First-principles data

At the r²SCAN+rVV10 level, C10H23NOZn in P-1 shows a N 2p orbital occupancy per atom of 3.2, an occupied N 2p band centre relative to the VBM of -4.71 eV, a H 1s orbital occupancy per atom of 0.7, an occupied H 1s band centre relative to the VBM of -5.18 eV, a Zn 3d orbital occupancy per atom of 9.9 and an occupied Zn 3d band centre relative to the VBM of -4.72 eV.
At the r²SCAN+rVV10 level, C8H8BrNO4S in P-1 shows a N 2p orbital occupancy per atom of 4.0, an occupied N 2p band centre relative to the VBM of -4.66 eV, a S 3p orbital occupancy per atom of 1.6, an occupied S 3p band centre relative to the VBM of -7.05 eV, a Br 4p orbital occupancy per atom of 5.0 and an occupied Br 4p band centre relative to the VBM of -2.00 eV.
According to DFT (r2SCAN), LaNi2Bi2 in P4/nmm has a La 5d orbital occupancy per atom of 2.2, an occupied La 5d band center relative to the Fermi level of -2.42 eV, a La 4f orbital occupancy per atom of 0.2, an occupied La 4f band center relative to the Fermi level of -1.53 eV, a Ni 3d orbital occupancy per atom of 9.0 and an occupied Ni 3d band center relative to the Fermi level of -1.66 eV.
At the DFT (r2SCAN) level, CaZr4S8 in C2/m shows a Zr 4d orbital occupancy per atom of 2.7, a S 3p orbital occupancy per atom of 4.7 and an occupied S 3p band center relative to the Fermi level of -3.99 eV.
According to DFT (r2SCAN), FeRh4ZnAl2 in P4/mmm has a Fe 3d orbital occupancy per atom of 6.4, an occupied Fe 3d band center relative to the Fermi level of -3.94 eV, a Rh 4d orbital occupancy per atom of 8.5, an occupied Rh 4d band center relative to the Fermi level of -2.84 eV, a Zn 3d orbital occupancy per atom of 10 and an occupied Zn 3d band center relative to the Fermi level of -7.21 eV.
At the DFT (r2SCAN) level, Ni4PdAlP in P4/mmm shows a Ni 3d orbital occupancy per atom of 8.9, an occupied Ni 3d band center relative to the Fermi level of -2.13 eV, a Pd 4d orbital occupancy per atom of 9.3, an occupied Pd 4d band center relative to the Fermi level of -4.03 eV, an Al 3p orbital occupancy per atom of 2.3 and an occupied Al 3p band center relative to the Fermi level of -4.25 eV.
According to DFT (r2SCAN), Y2Pd4GeSi3 in P-4m2 has a Ge 4p orbital occupancy per atom of 2.9, an occupied Ge 4p band center relative to the Fermi level of -3.89 eV, a Si 3p orbital occupancy per atom of 2.9 and an occupied Si 3p band center relative to the Fermi level of -3.56 eV.
According to r²SCAN+U, Ba3Fe2NbO9 in P-3m1 has an O 2p orbital occupancy per atom of 5.1 and an occupied O 2p band center relative to the Fermi level of -2.62 eV.
At the DFT (r2SCAN) level, ZrZnSb2 in Amm2 shows a Sb 5p orbital occupancy per atom of 3.7 and an occupied Sb 5p band center relative to the Fermi level of -2.69 eV.
At the r²SCAN+rVV10 level, Ba2Zn2Bi2O in P63/mmc shows a Ba 5p orbital occupancy per atom of 5.9, an occupied Ba 5p band centre relative to the VBM of -13.52 eV, a Zn 3d orbital occupancy per atom of 10, an occupied Zn 3d band centre relative to the VBM of -7.34 eV, a Bi 6s orbital occupancy per atom of 1.8 and an occupied Bi 6s band centre relative to the VBM of -10.74 eV.
At the DFT (r2SCAN) level, Zr2CoCuZn in P21/m shows a Zr 4d orbital occupancy per atom of 3.3, an occupied Zr 4d band center relative to the Fermi level of -2.04 eV, a Co 3d orbital occupancy per atom of 7.9, an occupied Co 3d band center relative to the Fermi level of -1.97 eV, a Cu 3d orbital occupancy per atom of 9.7 and an occupied Cu 3d band center relative to the Fermi level of -3.52 eV.
At the DFT (r2SCAN) level, L12-ordered CoPt3 shows a Co 3d orbital occupancy per atom of 7.5, an occupied Co 3d band center relative to the Fermi level of -2.79 eV and a Pt 5d orbital occupancy per atom of 9.0.
At the DFT (r2SCAN) level, Mg5Al2 in C2/m shows an Al 3p orbital occupancy per atom of 3.3 and an occupied Al 3p band center relative to the Fermi level of -2.75 eV.
According to DFT (r2SCAN), Rh3SnB in R-3m has a Rh 4d orbital occupancy per atom of 8.3, an occupied Rh 4d band center relative to the Fermi level of -2.74 eV, a Sn 5s orbital occupancy per atom of 1.4, an occupied Sn 5s band center relative to the Fermi level of -7.74 eV, a Sn 5p orbital occupancy per atom of 2.4 and an occupied Sn 5p band center relative to the Fermi level of -3.80 eV.
At the r²SCAN+rVV10 level, C11H14N2O5 in P21 shows a C 2p orbital occupancy per atom of 2.5, an occupied C 2p band centre relative to the VBM of -5.07 eV, a H 1s orbital occupancy per atom of 0.6, an occupied H 1s band centre relative to the VBM of -5.07 eV, an O 2p orbital occupancy per atom of 4.6 and an occupied O 2p band centre relative to the VBM of -3.27 eV.
At the r²SCAN+rVV10 level, La3MgGaSe7 in P63 shows a La 5d orbital occupancy per atom of 1.8, a La 4f orbital occupancy per atom of 0.2, an occupied La 4f band centre relative to the VBM of -1.42 eV, a Ga 4s orbital occupancy per atom of 1.0, an occupied Ga 4s band centre relative to the VBM of -7.18 eV and a Ga 4p orbital occupancy per atom of 1.8.